DFT results

Formula	Symmetry	Functional	Result
Au3Sn2Bi2	C2/m	r2SCAN+rVV10	E_above_hull 27 meV atom⁻¹; atomisation energy per atom 3.40 eV/atom; DOS at EF 0.39 per eV per atom; band value of the electronic specific heat coefficient 6.37 mJ/(mol K²); ρ_calc 11.62 g cm⁻³; DFT+SOC formation energy -0.036 eV/atom
Zr4TiZn7	P-1	r2SCAN	E_above_hull 106 meV atom⁻¹; atomisation energy per atom 3.38 eV/atom; DOS at EF 0.56 per eV per atom; band value of the electronic specific heat coefficient 15.8 mJ/(mol K²); ρ_calc 6.91 g cm⁻³
Sr2Mg2Pd	C2/c	r2SCAN	E_above_hull 78 meV atom⁻¹; atomisation energy per atom 2.50 eV/atom; DOS at EF 0.62 per eV per atom; band value of the electronic specific heat coefficient 7.30 mJ/(mol K²); ρ_calc 3.64 g cm⁻³
La2Fe5B4	C2/m	r2SCAN	E_above_hull 98 meV atom⁻¹; atomisation energy per atom 5.27 eV/atom; DOS at EF 0.46 per eV per atom; band value of the electronic specific heat coefficient 11.9 mJ/(mol K²); ρ_calc 6.80 g cm⁻³
TiTaBi	P4/nmm	r2SCAN+rVV10	E_above_hull 51 meV atom⁻¹; atomisation energy per atom 5.39 eV/atom; DOS at EF 0.81 per eV per atom; band value of the electronic specific heat coefficient 5.73 mJ/(mol K²); ρ_calc 11.03 g cm⁻³; DFT+SOC formation energy -0.111 eV/atom
In9Sn4S17	Pbam	r2SCAN	E_above_hull 40 meV atom⁻¹; atomisation energy per atom 3.48 eV/atom; DOS at EF 0.08 per eV per atom; band value of the electronic specific heat coefficient 5.4 mJ/(mol K²); ρ_calc 5.07 g cm⁻³; DFT+SOC formation energy -0.646 eV/atom
FeNb4C2S4	P2/m	r2SCAN	E_above_hull 18 meV atom⁻¹; atomisation energy per atom 6.17 eV/atom; DOS at EF 0.28 per eV per atom; band value of the electronic specific heat coefficient 7.4 mJ/(mol K²); ρ_calc 5.84 g cm⁻³
ScCoGa2	Pnma	r2SCAN	E_above_hull 43 meV atom⁻¹; atomisation energy per atom 4.09 eV/atom; DOS at EF 0.60 per eV per atom; band value of the electronic specific heat coefficient 5.60 mJ/(mol K²); ρ_calc 6.59 g cm⁻³